DFT results

Formula & Space group & System & Theory & Remark & Result \\
\hline
tetragonal gamma-lithium aluminate & - & - & r²SCAN & - & electronic permittivity by r2SCAN 2.61 \\
K2Sc2TeS6 & C2/m & - & r2SCAN+rVV10 shifted to the HSE06 gap & - & refractive index at 589 nm (perpendicular to the ab plane) 2.52; refractive index at 589 nm (along a) 3.03; refractive index at 589 nm (along b) 3.04 \\
CaHfS3 & Pnma & - & r2SCANh & - & calculated least direct gap 2.38 eV; calculated band gap with spin-orbit coupling 2.33 eV; density 4.79 g/cm³; energy above competing phases 34 meV/atom \\
Mn2VSe4 & C2/m, monoclinic & - & r²SCAN & - & mean on site force constant (Mn) 90 N/m; mean on site force constant (V) 101 N/m; mean on site force constant (Se) 96 N/m \\
Zr2Pt4AlSi3 & P-4m2, tetragonal & - & r²SCAN & - & electrons per atom (filled shells, Zr 4d) 3.0; band centre from the Fermi level (filled shells, Zr 4d) -2.52 eV; electrons per atom (filled shells, Pt 5d) 8.9; band centre from the Fermi level (filled shells, Pt 5d) -4.65 eV; electrons per atom (filled shells, Al 3p) 2.2; band centre from the Fermi level (filled shells, Al 3p) -4.29 eV \\
SrCu2S2 & Pnma, orthorhombic & - & r²SCAN & - & static permittivity 15.2 \\
C24H26N2O14Zn2 & P-1, triclinic & - & r2SCAN+rVV10 & - & electron mass (along b) 11 m_e \\
GeSi3S8 & P-4, tetragonal & - & r2SCAN+rVV10 & - & density 2.59 g/cm³; energy above competing phases 4 meV/atom; cohesive energy 4.25 eV/atom \\
Sr3PdGa2 & Pnma, orthorhombic & - & r²SCAN & - & electrons per atom (filled shells, Pd 4d) 9.5; band centre from the Fermi level (filled shells, Pd 4d) -3.17 eV; electrons per atom (filled shells, Ga 4s) 1.6; band centre from the Fermi level (filled shells, Ga 4s) -5.94 eV; electrons per atom (filled shells, Ga 4p) 2.9; band centre from the Fermi level (filled shells, Ga 4p) -1.31 eV \\
calcium hexafluorotitanate & Fm-3m, cubic & F 1s XPS peak & HSE06 & - & binding energy from the valence band top 679.17 eV \\
La2RuPt3As4 & P-4m2, tetragonal & - & r²SCAN & - & electrons per atom (filled shells, Pt 5d) 8.8; band centre from the Fermi level (filled shells, Pt 5d) -4.18 eV; electrons per atom (filled shells, As 4s) 1.6; band centre from the Fermi level (filled shells, As 4s) -11.91 eV; electrons per atom (filled shells, As 4p) 3.5; band centre from the Fermi level (filled shells, As 4p) -4.59 eV \\
Ca6PtO8 & Fm-3m, cubic & valence-band holes & HSE06 + SOC & - & Seebeck coefficient at 300 K (doping 1e+18 per cm³) 727 μV/K; Seebeck coefficient at 300 K (doping 1e+19 per cm³) 528 μV/K; Seebeck coefficient at 300 K (doping 1e+20 per cm³) 331 μV/K; Seebeck coefficient at 300 K (doping 1e+21 per cm³) 140 μV/K \\
Zr3Pd4Zn4 & Immm, orthorhombic & - & r²SCAN & - & volume 16.4 Å³/atom \\
Sc2O2(SeO3) & P2_1/c, monoclinic & temp. 300 K & r²SCAN & - & cubic forces at classical thermal displacements percent of harmonic 16; four phonon percent of heat carrying phonons scattering 16; tunnelling percent of conductivity 14 \\
CaGe(PO4)2 & C2/c & - & r²SCAN & - & quadrupole coupling size (Ge) 25.7 MHz; highest NQR line (Ge) 4.17 MHz; field gradient Vzz (P) -3.12 ×10²¹ V/m²; field gradient's asymmetry (P) 0.13 \\
wolframite-type nickel molybdate & - & - & r2SCAN+U & - & quadrupole coupling size (Mo) 5.36 MHz; highest NQR line (Mo) 1.44 MHz \\
LiAmSiO4 & P2_1/c, monoclinic & - & r²SCAN & - & energy of formation -3.01 eV/atom \\
non-crystalline Ge0.27As0.43Te0.3 & - & - & r2SCAN with HSE06's shift & a learned potential made the glass & refractive index at 1550 nm 4.348 \\
discandium carbide & P-3m1, trigonal & pressurized to 4 GPa & HISS & - & calculated band gap 0.00 eV \\
BeAl2Ta2O9 & R-3c & - & r²SCAN & - & energy of formation -3.12 eV/atom \\
Cs2RbMgBr5 & Immm & - & r2SCAN+rVV10 & - & electron mass (along a) 0.37 m_e; electron mass (along c) 0.41 m_e; electron mass (along b) 0.41 m_e \\
Ag2CdSnS4 & Pm, monoclinic & +1.5% strain applied along the [100] axis & PBEsol & - & lowest optical phonon at the zone centre (negative if imaginary) 27.57 cm⁻¹ \\
PNO & I2_12_12_1, orthorhombic & +1.6% [100] uniaxial strain, lateral dimensions fixed & HSE06+BSE & - & binding energy of the lowest direct exciton 0.935 eV; energy of the lowest bright exciton 6.265 eV; refractive index at 589 nm with excitons 1.848 \\
Ti3Mo2Pt & Cmmm, orthorhombic & - & r²SCAN & - & permittivity at 633 nm (ε1) -3.4; permittivity at 633 nm (ε2) 26 \\